We ran r2SCAN on ScZrCo₂ intermetallic (Fm3̄m) and found that its unscreened plasma energy of free electrons is 4.59 eV, its lowest plasmon is 14.31 eV, its sunlight absorbed by an opaque piece is 50 %, its daylight through a 10 nm film is 23 % and its mean interband ε2 from 800 to 2500 nm is 11.
When BaThWN₄ (barium thorium tungsten nitride) (P2₁/m) is calculated with r2SCAN, the hole mass (along b) is 1.7 m_e, the hole mass (at 2° from a) is 6.6 m_e and the hole mass (at 2° from the normal to the ab plane) is 17 m_e.
When Nb on an α-Ga₂O₃(0001) substrate is calculated with r2SCAN, the interface energy is -0.88 J/m².
We ran r2SCAN on SnGe(PO₄)₂ (C2/m) and found that its energy above hull is 37 meV/atom, its cohesive energy is 5.11 eV/atom, its density is 4.31 g/cm³ and its formation energy with spin-orbit coupling is -2.052 eV/atom.